## Co3 Ge1 Pt1 Si3 [R3]
DFT-PBEsol results
frequency of the lowest Γ-point optical mode (negative values denote imaginary frequencies): 108.5 cm-1

## CsNa2BS3 [Pmmn]
DFT-HSE06 results
computed min. direct gap: 3.55 eV
computed band gap including spin-orbit coupling: 3.47 eV

## KV3O8 [P21/m]
DFT-r2SCAN results
elastic stiffness C11: 95.0 GPa
elastic stiffness C12: 27.4 GPa
elastic stiffness C13: 11.2 GPa
elastic stiffness C22: 67.8 GPa
elastic stiffness C23: 2.9 GPa
elastic stiffness C33: 58.7 GPa

## hexagonal La2O3 [P-3m1]
DFT (LDA) results
lattice constant a: 3.883 Å
lattice parameter c: 5.950 Å
expt.: a = 3.937, c = 6.13 Å (hexagonal)

## La-Cu-Au-Ga compound La6CuAuGa4 [I4/mmm]
PET-OMat-S (machine-learned potential) results
average volume per atom: 26.5 Å3/atom

## K2 O8 Pb1 Se2 [R-3m], -1.6% biaxial strain in the (11-20) plane
DFT-PBEsol results
E_strained − E_unstrained: 1.850 meV/atom
average in-plane stress (tensile positive): -1.252 GPa

## CaTiS3 (calcium titanium sulfide) [Pnma]
DFT-r2SCAN results
mean atoms-in-molecules (AIM) basin volume for Ca: 13.0 Å^3
mean atoms-in-molecules (AIM) basin volume for Ti: 8.9 Å^3
mean atoms-in-molecules (AIM) basin volume for S: 25.9 Å^3

## melt-quenched amorphous silicon zirconium oxynitride (Si0.92Zr0.08O1.53N0.313)
r2SCAN+rVV10 results
remark: a learned potential made the glass; this method failed its lab check; its conductivities tend to be low
Allen-Feldman thermal conductivity at 300 K: 0.933 W m⁻¹ K⁻¹
thermal diffusivity coefficient at 300 K: 0.501 mm²/s

## K2 N2 O5 S1 [Pnma]
DFT-HSE06 results
computed band gap E_g: 4.60 eV

## Ba2 Cl1 Cr1 O3 [P4/nmm]
r2SCAN+U results
m* of holes parallel to the (001) plane: 2.8 m0

## C-type Lu2O3
DFT-r2SCAN results
constant-volume specific heat capacity at 298 K: 0.253 J/g·K

## Sn4As3P [P4/mmm]
DFT-r2SCAN results
n(Sn 5s) per atom summed over filled states: 1.6
occupied Sn 5s band center relative to the Fermi level: -6.84 eV
n(Sn 5p) per atom summed over filled states: 2.1
n(As 4s) per atom summed over filled states: 1.7
occupied As 4s band center relative to the Fermi level: -10.87 eV
n(As 4p) per atom summed over filled states: 3.6

## Ca2SnN2 (calcium tin nitride) [Cmce]
DFT-r2SCAN results
n(Sn 5s) per atom summed over filled states: 1.3
occupied Sn 5s band center relative to the Fermi level: -8.06 eV
n(Sn 5p) per atom summed over filled states: 2.1
occupied Sn 5p band center relative to the Fermi level: -3.48 eV
n(N 2p) per atom summed over filled states: 4.6
occupied N 2p band center relative to the Fermi level: -2.22 eV

## Tl2VBr5 (thallium vanadium bromide) [Cmcm]
r2SCAN+U+rVV10 results
electron DOS effective mass: 15 m0
effective density of states in the conduction band at 300 K: 1.5e+21 cm⁻³
separation between the lowest conduction band and the next one of the same spin: 0.00 eV
hole effective mass: 2.3 m0
m*_DOS,h: 2.8 m0
hole effective density of states (Nv) at 300 K: 1.2e+20 cm⁻³

## BaPt5Ge2 [Immm], (001) surface
DFT-r2SCAN results
vacuum work function: 2.84 eV

## Au2CrO2 (gold chromium oxide) [P-3m1]
DFT-HSE06 results
remark: without LO-TO splitting
highest Γ-point phonon frequency: 602 cm-1

## GaTi3O6 (gallium titanium oxide) [P1]
r2SCAN+U results
remark: the magnetic order is undecided
largest site-resolved magnetic moment: 0.69 μB
magnetization: 0.10 T
energetic preference for ferromagnetism over the lowest-lying alternative ordering: -1 meV per magnetic atom

## Mg-Pd-Ga compound Mg2PdGa8 [P4/mmm], neutral missing Ga atom (VGa) (site 3 of 3), 33-atom cell
DFT-r2SCAN results
mean outward NN displacement Δr around the defect: -0.099 Å
largest displacement of a host atom: 0.391 Å

## NaCuO [I4/mmm]
DFT-r2SCAN results
frequency of the highest polar LO mode: 645 cm-1

## CaBi2O5 (calcium bismuth oxide) [Cmcm]
DFT-r2SCAN results
visible light transmittance of a 10 nm film: 89 %
width of the photon-energy range with hyperbolic dispersion: 0.99 eV
average interband contribution to Im(ε) in the 800–2500 nm range: 2.6

## CaZrN2 (calcium zirconium nitride) [R-3m], at 4.5 GPa
DFT-r2SCAN results
frequency of the lowest Γ-point optical mode (negative values denote imaginary frequencies): 148.7 cm-1
average lattice thermal conductivity at 300 K: 17.21 W m⁻¹ K⁻¹
lattice thermal conductivity perpendicular to the c axis at 300 K: 19.61 W m⁻¹ K⁻¹
c-axis lattice thermal conductivity at 300 K: 12.41 W m⁻¹ K⁻¹
mean κ_lat of the monoisotopic crystal at T = 300 K: 17.81 W m⁻¹ K⁻¹

## Gd-Cd compound GdCd3 [P63/mmc]
DFT-r2SCAN results
total magnetic moment per atom: 0.00 μ_B/atom

## SrSnHf2O6 (strontium tin hafnium oxide) [R3]
MACE-MPA-0 (machine-learned potential) results
frequency of the lowest Γ-point optical mode (negative values denote imaginary frequencies): 94.24 cm-1

## F3 I1 Sr2 [C2/m]
r2SCAN with spin–orbit coupling results
r2SCAN band gap with spin-orbit coupling: 4.59 eV